Simulation summary

According to r2SCAN, RhGe4 (space group #152) has a unit-cell volume of 261.9 Å³, a number of formula units Z of 3 and a volume per atom of 17.46 Å³.
According to PBE+D3(BJ), WSSe (space group #160) has a cell volume V (hexagonal axes) of 166.2 Å³ and a number of formula units Z of 3.
At the PBEsol level, CrN (space group I4/mmm) shows a unit cell volume (4 atoms) of 33.88 Å³ and a volume per atom of 8.469 Å³.
According to r2SCAN, Hf3ZrO8 (space group #111) has a volume of the conventional unit cell of 133.7 Å³ and a number of formula units Z of 1.
According to MACE-MPA-0 (machine-learned potential), WMoN2 (space group #164) has a unit cell volume of 39.82 Å³ and a number of formula units Z of 1.
At the MACE-MPA-0+D3(BJ) (machine-learned potential) level, WMoS4 (space group #51) shows a unit-cell volume of 215.6 Å³, a number of formula units Z of 2 and a volume per atom of 17.96 Å³.
At the SevenNet-0 (machine-learned potential) level, HgSnAs2 (space group Cm) shows a unit-cell volume (8 atoms) of 241.3 Å³.
According to r2SCAN, NbCd (space group Pmma) has a unit cell volume (Z = 2) of 76.29 Å³ and a volume per atom of 19.07 Å³.
According to r2SCAN, TaRh8 (space group #139) has a unit cell volume of 253.8 Å³, a number of atoms in the cell of 18 and a volume per atom of 14.10 Å³.
At the PBE level, Ni (space group #225) (remark: doubtful) shows a unit-cell volume of 43.22 Å³ and a number of atoms in the cell of 4.
At the SevenNet-l3i5 (machine-learned potential) level, Fe7Co2 (space group #164) shows a unit cell volume of 105.4 Å³ and a number of formula units Z of 1.
According to r2SCAN, LaZr3 (space group #65) has a unit cell volume of 203.4 Å³ and a number of formula units Z of 2.
At the LDA level, Cu2ZnGeS3Te (space group #8) shows a cell volume V (Z = 2) of 313.4 Å³.
According to r2SCAN+rVV10, β-Tl2TeO3 has a volume of the unit cell (Z = 4) of 481.9 Å³.
According to LAK, CoPd3GeSi3 (space group #6) has a cell volume (8 atoms) of 118.1 Å³ and a volume per atom of 14.76 Å³.
At the r2SCAN+rVV10 level, CsBr2F (space group #8) shows a unit cell volume of 556.8 Å³ and a number of formula units Z of 4.